First-principles data

- RbTlBeBr4 (space group P21/m): r2SCAN+rVV10 field gradient Vzz (Rb) -2.46 ×10²¹ V/m², field gradient's asymmetry (Rb) 0.57, quadrupole coupling size (Rb) 7.96 MHz, highest NQR line (Rb) 4.19 MHz, field gradient Vzz (Tl) -1.18 ×10²¹ V/m², field gradient's asymmetry (Tl) 0.83
- Ti5Ni3(1 1 0) (space group No. 123), 6.3 Å thick: HSE06 (remark: doubtful: it includes the strain energy of another functional's geometry) surface energy 2.00 J/m2
- ScRuCuAl (space group No. 47): r²SCAN wavelength (dip in reflectance) 480 nm, reflectance (dip in reflectance) 42 %
- Ba2Ti4O9F2 (space group C2/m), F vacancy: DD-RSH-CAM (remark: further charges may be stable) transition level above valence band (+1/0) 4.93 eV
- Mn3Co4Si (space group No. 139): r²SCAN theoretical band gap 0.00 eV
- BaMg(CO3)2 (space group R-3c): r²SCAN electron density of states mass 1.0 m_e, effective density of conduction states at 300 K 2.7e+19 per cm³, distance to the next conduction band 0.07 eV, hole mass 2.7 m_e, hole density of states mass 2.9 m_e, effective density of valence states at 300 K 1.2e+20 per cm³
- Mg2MoO4(SeO3) (space group No. 4): HSE06 electronic permittivity 2.97, refractive index 1.72, birefringence 0.015, reflectance below the gap 0.071, electronic polarisability 14.4 Å³ per formula unit
- Mo2C (space group Pbcn), interstitial Li: r²SCAN binding energy of one added Li atom -2.91 eV, voltage for one added Li atom -2.91 V, volume that one added Li atom takes up 7.7 Å³, change of the cell's net moment with one Li atom added 0.00 μB